a learned potential, harmonic, on a structure that the potential relaxed and DFT didn't predicts that Rb2LiGaF6 (Fm-3m) has an ω_upper/ω_lower of the lowest phonon gap (MLIP, 1 if none) of 1.05, a zero-point energy from a machine-learned potential of 45.0 meV atom⁻¹ and a vibrational entropy at 298 K by a learned potential of 270 J/(mol K).

PET-MAD, harmonic (on a structure that the potential relaxed and DFT didn't) predicts that LaOF (F-43m) has an ω_upper/ω_lower of the lowest phonon gap (MLIP, 1 if none) of 1, a zero-point energy from a machine-learned potential of 45.4 meV atom⁻¹, a vibrational entropy at 298 K by a learned potential of 76.8 J/(mol K) and a harmonic heat capacity at 298 K by a learned potential of 65.7 J/(mol K).

PBEsol gives RhAl3 (Pm-3m) a frequency of the lowest Γ-point optical mode (negative values denote imaginary frequencies) of 140.1 cm-1, a mean coefficient of linear thermal expansion at T = 300 K of 14.58 ppm/K, a thermodynamic Grüneisen parameter γth at 300 K of 2.447, a CP(T = 300 K) of 92.92 J/(mol K) and a S_298.15 of 108.00 J/(mol K).

PBEsol gives ordered CdTe0.25S0.75 (Cm) a mean coefficient of linear thermal expansion at T = 300 K of 3.245 ppm/K, a thermodynamic Grüneisen parameter γth at 300 K of 0.361, a CP(T = 300 K) of 47.12 J/(mol K) and a S_298.15 of 79.46 J/(mol K).

a learned potential, harmonic, at constant volume, on a structure that the potential relaxed and DFT didn't gives Sc6Rh30Ge19 (P-6) (element: Sc) a harmonic heat capacity at 298 K by a learned potential of 1282 J/(mol K).

PET-MAD, harmonic (on a structure that the potential relaxed and DFT didn't) predicts that KCd4P3 (Cmcm) has an ω_upper/ω_lower of the lowest phonon gap (MLIP, 1 if none) of 1.06, a zero-point energy from a machine-learned potential of 25.5 meV atom⁻¹, a vibrational entropy at 298 K by a learned potential of 328.8 J/(mol K) and a harmonic heat capacity at 298 K by a learned potential of 190.4 J/(mol K).

PBEsol gives NaYS2 (R-3m) a S_298.15 of 121.16 J/(mol K).

PET-OMAD-S (machine-learned potential) gives zinc-blende BP (F-43m) a mean coefficient of linear thermal expansion at T = 300 K of 2.849 ppm/K, a thermodynamic Grüneisen parameter γth at 300 K of 0.628, a CP(T = 300 K) of 30.26 J/(mol K) and a S_298.15 of 21.36 J/(mol K). Experimentally, it has a linear thermal expansion coefficient of 3.65 10⁻⁶/K (zincblende), a heat capacity of 29.6 J/(mol K) (300 K) and a standard entropy of 26.8 J/(mol K) (zincblende, 298.15 K).

PET-OMAD-S (machine-learned potential) gives BeZnS2 (P-4m2) a frequency of the lowest Γ-point optical mode (negative values denote imaginary frequencies) of 145.1 cm-1, a mean coefficient of linear thermal expansion at T = 300 K of 6.237 ppm/K, an in-plane (⊥ c) coefficient of linear thermal expansion at 300 K of 5.959 ppm/K, a linear thermal expansion coefficient parallel to the c axis at 300 K of 6.793 ppm/K, a thermodynamic Grüneisen parameter γth at 300 K of 0.764 and a CP(T = 300 K) of 82.40 J/(mol K).

PBEsol, harmonic gives Eu2CuO4 (I4/mmm) a PBEsol vibrational entropy S_vib at 298 K of 170.8 J/(mol K), a PBEsol frequency of the softest cell-doubling mode (negative values denote imaginary modes) of 54 cm-1, a highest zone-centre vibrational frequency in PBEsol neglecting LO–TO splitting of 556 cm-1, a ⟨ωph⟩ from PBEsol of 270 cm-1, a harmonic ZPVE at the GGA-PBEsol level of 50.2 meV atom⁻¹ and an edge ratio ν_high/ν_low of the lowest-frequency vibrational band gap calculated with PBEsol (1 if no gap opens) of 1.

PBEsol, harmonic predicts that HfAuAl (P-62m) (element: Au) has an edge ratio ν_high/ν_low of the lowest-frequency vibrational band gap calculated with PBEsol (1 if no gap opens) of 1.73, a harmonic ZPVE at the GGA-PBEsol level of 29.4 meV atom⁻¹, a PBEsol vibrational entropy S_vib at 298 K of 109.2 J/(mol K), a mean vibration frequency ⟨ω⟩ of gold atoms with the PBEsol functional of 103 cm-1, an Au-sublattice mean force constant with the PBEsol functional of 146 N/m and a DFT-PBEsol per-axis ⟨u²⟩^(1/2) of Au at T = 0 K of 0.0307 Å.

PBEsol predicts that B1 ScN has a mean coefficient of linear thermal expansion at T = 300 K of 7.637 ppm/K, a thermodynamic Grüneisen parameter γth at 300 K of 1.752, a CP(T = 300 K) of 38.16 J/(mol K) and a S_298.15 of 29.90 J/(mol K). In the lab, ScN (Fm-3m) shows a linear thermal expansion coefficient of 8.4 10⁻⁶/K (face-centred cubic, 293 to 1343 K), a heat capacity of 37 J/(mol K) and a standard entropy of 29.7 J/(mol K) (cubic, 298 K).

a learned potential, harmonic, at constant volume, on a structure that the potential relaxed and DFT didn't predicts that MgZrGe (Pnma) (element: Ge) has a harmonic heat capacity at 298 K by a learned potential of 69.0 J/(mol K).

PBEsol predicts that KNbS2 (P63/mmc) has a S_298.15 of 103.76 J/(mol K).

PBEsol predicts that TiCuAl (P3m1) has a S_298.15 of 91.95 J/(mol K).

PBEsol gives rock-salt NbC (Fm-3m) a mean coefficient of linear thermal expansion at T = 300 K of 5.356 ppm/K, a thermodynamic Grüneisen parameter γth at 300 K of 1.848, a CP(T = 300 K) of 37.42 J/(mol K) and a S_298.15 of 34.14 J/(mol K). In experiments on NbC (Fm-3m), the linear thermal expansion coefficient is 6.7 10⁻⁶/K (fcc), the heat capacity is 8.92 cal/(mol K) (298 K) and the standard entropy is 35.4 J/(mol K) (298 K).